First-principles data

Task: estimate the HSE06 with spin–orbit coupling result for Cu3KSe2 (space group No. 12).
Answer: undoped Seebeck coefficient (best conducting, 600 K) 322 μV/K, undoped Seebeck coefficient (best conducting, 900 K) 244 μV/K, undoped Seebeck coefficient (second, 600 K) -888 μV/K, undoped Seebeck coefficient (second, 900 K) -629 μV/K, undoped Seebeck coefficient (third, 600 K) -758 μV/K and undoped Seebeck coefficient (third, 900 K) -470 μV/K

Q: What does r2SCAN+U give for B2FeGeO6 (space group No. 2)?
A: The field gradient Vzz (B) is 2.83 ×10²¹ V/m², the field gradient's asymmetry (B) is 0.01, the quadrupole coupling size (B) is 2.78 MHz and the highest NQR line (B) is 1.39 MHz.

Q: What does r2SCAN+rVV10 with HSE06 band edges give for monolayer α-In2Se3 (tetrahedral In down) on Sb(01-12) (remark: this method failed a lab check: a barrier's change between two contacts, against spectra)?
A: The electron barrier is 0.369 eV and the hole barrier is 1.169 eV.

Task: estimate the r2SCAN result for MoNiP3W (space group No. 12).
Answer: states at the Fermi level per eV per atom of its element (W 5d) 0.70, states at the Fermi level per eV per atom of its element (Mo 4d) 0.58, states at the Fermi level per eV per atom of its element (Ni 3d) 0.48 and states at the Fermi level per eV per atom of its element (P 3p) 0.18

Q: What does r2SCAN+D4 give for ferrous aluminate spinel?
A: The formation energy is -2.8 eV/atom.
In experiments on it, the formation enthalpy is -470 kcal/mol (298 K).

Q: What does r2SCAN give for Zr2PbN (space group P63/mmc)?
A: The density is 9.36 g/cm³, the energy above competing phases is 44 meV/atom, the cohesive energy is 5.85 eV/atom and the states at Fermi level is 0.46 per eV per atom.

Q: What does r2SCAN+U give for Ba2CsF11Mn2 (space group No. 139)?
A: The electrons per atom (filled shells, Cs 5p) is 6.0, the band centre from the valence band top (filled shells, Cs 5p) is -6.29 eV, the electrons per atom (filled shells, Ba 5p) is 6.0, the band centre from the valence band top (filled shells, Ba 5p) is -10.85 eV, the electrons per atom (filled shells, Mn 3d) is 4.8 and the band centre from the valence band top (filled shells, Mn 3d) is -3.70 eV.

Q: What does r2SCAN+rVV10 give for P6/mmm LaCu2(10-11) on P63/mmc Ru(10-10)?
A: The work of separation is 3.68 J/m², the shortest distance across is 2.45 Å and the contact potential is -1.63 eV.

Q: What does rev-vdW-DF2 give for a sheet of IOPu (space group No. 129) (2 layers thick)?
A: The largest spin moment on one atom is 4.996 μB.

Task: estimate the r2SCAN result for In6La5Sr (space group No. 71).
Answer: colour CIELAB (L*) 83, colour CIELAB (a*) -4, colour CIELAB (b*) 5 and colour CIELAB (C*) 6

Q: What does r2SCAN give for Li2Au4AlSn (space group R-3m)?
A: The electrons per atom (filled shells, Au 5d) is 9.7, the band centre from the Fermi level (filled shells, Au 5d) is -5.05 eV, the electrons per atom (filled shells, Al 3p) is 2.7, the band centre from the Fermi level (filled shells, Al 3p) is -4.08 eV, the electrons per atom (filled shells, Sn 5s) is 1.6 and the band centre from the Fermi level (filled shells, Sn 5s) is -7.52 eV.

Task: estimate the r2SCAN result for AlRh4Ti2Y (space group No. 166).
Answer: electrons per atom (filled shells, Al 3p) 2.2 and band centre from the Fermi level (filled shells, Al 3p) -3.97 eV

Task: estimate the PBEsol result for a neutral vacancy on the magnesium sublattice in Co2MgZr (space group No. 225) (32-atom supercell).
Answer: mean outward shift of the defect site's first shell of neighbours -0.014 Å and largest shift of a host atom 0.054 Å

Task: estimate the r2SCAN result for ErH2O4Y (space group No. 6).
Answer: volume 11 Å³/atom

Q: What does r2SCAN give for hafnium zirconate (space group No. 109)?
A: The refractive indices for light polarised (across c) is 2.253 and the refractive indices for light polarised (along c) is 2.133.

Task: estimate the SevenNet-0 (machine-learned potential) result for Sc3Ge (space group Pm-3m).
Answer: volume 21 Å³/atom